When a-SiO2/largely crystalline HfO2 with a layer of (Ga,Lu)Ox, Ga:Lu = 50:50 is calculated with r²SCAN (remark: a learned potential made the glass), the ΔVth is 0.022 V, the additional thickness is 2.276 Å and the ΔE per cation vs. crystalline oxide is 0.212 eV.
We ran r²SCAN on a-SiO2/largely crystalline HfO2 with a layer of (Zr,Ge)Ox, Zr:Ge = 75:25 (remark: a learned potential made the glass) and found that its ΔVth is -0.097 V, its additional thickness is 2.653 Å and its ΔE per cation vs. crystalline oxide is 0.347 eV.
We ran r²SCAN on a-SiO2/largely crystalline HfO2 with a layer of (Ce,Li)Ox, Ce:Li = 50:50 (remark: a learned potential made the glass) and found that its ΔVth is -0.729 V, its additional thickness is 1.935 Å and its ΔE per cation vs. crystalline oxide is -0.065 eV.
We ran r²SCAN on a-SiO2/largely crystalline HfO2 with a layer of (Mg,U)Ox, Mg:U = 50:50 (remark: a learned potential made the glass) and found that its ΔVth is -0.366 V, its additional thickness is 2.813 Å and its ΔE per cation vs. crystalline oxide is 0.257 eV.
When an a-SiO2/mostly crystalline HfO2 interface with a layer of Ta oxide at a coverage of 3.6×10¹⁴ cations/cm² is calculated with r²SCAN (remark: a learned potential made the glass; this method failed its lab check), the ΔVth is -0.264 V, the additional thickness is 1.683 Å and the ΔE per cation vs. crystalline oxide is 0.215 eV.
When amorphous SiO2/largely crystalline HfO2 with an oxide layer of 75% La and 25% Hg is calculated with r²SCAN (remark: a learned potential made the glass), the ΔVth is -0.756 V, the additional thickness is 2.830 Å and the ΔE per cation vs. crystalline oxide is -0.384 eV.
When SiO2/HfO2 (amorphous, oxide dipole layer with La/P = 75/25) is calculated with r²SCAN (remark: a learned potential made the glass), the ΔVth is -0.515 V, the additional thickness is 3.16 Å and the ΔE per cation vs. crystalline oxide is -0.787 eV.